Task: estimate the r²SCAN+rVV10 result for monolayer SnS on Cu3Au(111).
Answer: unrelaxed W_sep 0.927 J m⁻², interlayer distance 2.583 Å, contact work function 5.088 eV and vacuum level (VL) shift due to the added sheet -0.863 eV

Task: estimate the r²SCAN+rVV10 result for monolayer Bi2Te3 supported on ZrTe2.
Answer: unrelaxed W_sep 0.253 J m⁻², interlayer distance 3.56 Å, contact work function 4.95 eV and vacuum level (VL) shift due to the added sheet -0.0849 eV

Task: estimate the r²SCAN+rVV10 result for monolayer SnS2 on Nb(110) (remark: the sheet didn't stay whole).
Answer: unrelaxed W_sep 8.41 J m⁻², interlayer distance 1.73 Å, contact work function 4.68 eV and vacuum level (VL) shift due to the added sheet 1.52 eV

Task: estimate the r²SCAN+rVV10 result for monolayer HfSe2 supported on Ta(111).
Answer: unrelaxed W_sep 1.87 J m⁻², interlayer distance 1.90 Å, contact work function 3.75 eV and vacuum level (VL) shift due to the added sheet 1.09 eV

Q: What does r²SCAN+rVV10 give for monolayer PtSe2 supported on As(01-12)?
A: The unrelaxed W_sep is 0.362 J m⁻², the interlayer distance is 3.255 Å, the contact work function is 4.594 eV and the vacuum level (VL) shift due to the added sheet is 0.064 eV.

Q: What does r²SCAN+rVV10 give for monolayer MoSSe (S side down) supported on Au(111)?
A: The unrelaxed W_sep is 0.634 J m⁻², the interlayer distance is 2.85 Å, the contact work function is 5.35 eV and the vacuum level (VL) shift due to the added sheet is -1.20 eV.

Task: estimate the r²SCAN+rVV10 result for monolayer phosphorene supported on Ta2Se.
Answer: unrelaxed W_sep 0.362 J m⁻², interlayer distance 3.33 Å, contact work function 3.76 eV and vacuum level (VL) shift due to the added sheet 0.514 eV

Q: What does r²SCAN+rVV10 give for monolayer MoSi2N4 supported on Al(111)?
A: The unrelaxed W_sep is 0.322 J m⁻², the interlayer distance is 3.513 Å, the contact work function is 4.129 eV and the vacuum level (VL) shift due to the added sheet is -0.423 eV.

Q: What does r²SCAN+rVV10 give for monolayer GaTe supported on Cu3Au(111)?
A: The unrelaxed W_sep is 0.739 J m⁻², the interlayer distance is 2.596 Å, the contact work function is 4.869 eV and the vacuum level (VL) shift due to the added sheet is -0.778 eV.

Q: What does r²SCAN+rVV10 give for monolayer ZrS2 on TiS2?
A: The unrelaxed W_sep is 0.245 J m⁻², the interlayer distance is 3.25 Å, the contact work function is 5.99 eV and the vacuum level (VL) shift due to the added sheet is -0.0585 eV.

Task: estimate the r²SCAN+rVV10 result for monolayer MoTe2 supported on Ag(111).
Answer: unrelaxed W_sep 0.785 J m⁻², interlayer distance 2.81 Å and contact work function 4.30 eV

Q: What does r²SCAN+rVV10 give for monolayer ZrS3 on Tl(0001)?
A: The unrelaxed W_sep is 0.470 J m⁻², the interlayer distance is 3.13 Å, the contact work function is 3.60 eV and the vacuum level (VL) shift due to the added sheet is 1.10 eV.

Q: What does r²SCAN+rVV10 give for monolayer InSe supported on Sb(0001)?
A: The unrelaxed W_sep is 0.224 J m⁻², the interlayer distance is 3.376 Å, the contact work function is 4.512 eV and the vacuum level (VL) shift due to the added sheet is 0.044 eV.

Task: estimate the r²SCAN+rVV10 result for monolayer TiS3 supported on ZrSiSe.
Answer: unrelaxed W_sep 0.304 J m⁻², interlayer distance 3.335 Å, contact work function 4.897 eV and vacuum level (VL) shift due to the added sheet 0.180 eV

Task: estimate the r²SCAN+rVV10 result for monolayer InSe supported on Cd(0001).
Answer: unrelaxed W_sep 0.379 J m⁻², interlayer distance 3.26 Å, contact work function 3.89 eV and vacuum level (VL) shift due to the added sheet 0.269 eV